| Formula | Space group | System | Method | Result |
|---|---|---|---|---|
| rhombohedral KBO2 | R-3c | - | DFT (r2SCAN) | bandgap pressure coefficient α_P 130 meV/GPa; calculated volumetric deformation potential of the energy gap -4.31 eV; calculated hydrostatic deformation potential of the lowest direct gap (dE/d ln V) -4.31 eV; hydrostatic bulk modulus 33.3 GPa |
| rhombohedral NiSiF6 | R-3 | at T = 300 K | r2SCAN+U | median phonon mean free path for heat conduction 36 nm; median group velocity of heat-carrying phonons 3.6 km/s; median lifetime of the phonons responsible for heat conduction 9.5 ps |
| monoclinic KCuPO4 | P2_1 | - | DFT (r2SCAN) | C11 84.9 GPa; C12 46.9 GPa; C13 36.4 GPa; C22 108 GPa; C23 39.9 GPa; C33 66.9 GPa |
| tetragonal Th2Tl | I4/mcm | - | DFT (r2SCAN) | interband imaginary permittivity ε″ at 0.5 eV 108; interband imaginary permittivity ε″ at 0.75 eV 66; interband imaginary permittivity ε″ at 1 eV 50; interband imaginary permittivity ε″ at 1.25 eV 40; interband imaginary permittivity ε″ at 1.5 eV 33; interband imaginary permittivity ε″ at 2 eV 27 |
| monoclinic K2SiO2(NH2)2 | P2_1/c | - | DFT (r2SCAN) | average phonon frequency of the K atoms 127 cm-1; average phonon frequency of the Si atoms 549 cm-1; average phonon frequency of the O atoms 408 cm-1; average phonon frequency of the N atoms 554 cm-1; average phonon frequency of the H atoms 1693 cm-1 |
| monoclinic CsZnZrTe3 | P2_1/m | - | hybrid DFT (HSE06) | largest absolute integrated magnetization in any Zr atomic sphere 0.58 μ_B |
| monoclinic C7H3IN4 | P2_1 | pressure: 1.5 GPa | RS-DDH | calculated lowest direct band-gap energy E_dir 4.406 eV |
| I4_1/amd Sn(100)/P6_3/mcm Zr5Ge3(10-10) | - | - | r2SCAN+rVV10 | work of separation (WoS) 2.59 J/m2; closest atomic contact across the interface 2.93 Å; contact potential difference 0.558 eV |